Computed values

ordered Ta0.5Nb0.5Zn3 (space group P4/mmm) was studied in r2SCAN-L (remark: doubtful: it includes the strain energy of another functional's geometry), where its ΔE_f equals -0.1 eV/atom.